DFT results

Q: What does hybrid DFT (HSE06) give for TiZnCsCl6 in C2?
A: The calculated Eg^dir is 2.84 eV.

Task: estimate the hybrid DFT (HSE06) result for KGeF3 in P21/m.
Answer: calculated Eg^dir 4.91 eV and calculated electronic band gap Eg with SOC included 4.81 eV

Task: estimate the hybrid DFT (HSE06) result for Np2ScBa3O9 in Cm.
Answer: calculated Eg^dir 3.18 eV

Task: estimate the hybrid DFT (HSE06) result for C16H18Cl2N2Pd in P-1.
Answer: calculated Eg^dir 3.38 eV and calculated electronic band gap Eg with SOC included 3.33 eV